Computed values

crystal, space group, system, functional, result
Mn3Pd4Zn, I4/mmm, -, r2SCAN meta-GGA, Pd-site Vzz 4.82 ×10²¹ V/m²; asymmetry parameter of the electric field gradient at Pd 0.25; abs(CQ) for Pd 76.9 MHz; highest pure quadrupole resonance frequency of palladium 22.8 MHz; Zn-site Vzz -0.75 ×10²¹ V/m²; asymmetry parameter of the electric field gradient at Zn 0.00
TiRuIr2, P4/mmm, -, r2SCAN meta-GGA, Fermi-level density of states g(EF) in the presence of SOC 0.95 per eV per atom; cohesive energy with SOC 6.49 eV atom⁻¹
tetragonal MoO2(100) on hexagonal BN(0001), -, -, r2SCAN+rVV10, shortest nearest-neighbor distance across the interface 2.91 Å; potential step due to the interface dipole 0.457 eV
Ag2In2SiSe6, Cc, hole transport, HSE06 + spin-orbit coupling, S at carrier concentration 1e+18 cm⁻³ and T = 600 K 646 μV K⁻¹; S at carrier concentration 1e+19 cm⁻³ and T = 600 K 449 μV K⁻¹; S at carrier concentration 1e+20 cm⁻³ and T = 600 K 263 μV K⁻¹; S at carrier concentration 1e+21 cm⁻³ and T = 600 K 115 μV K⁻¹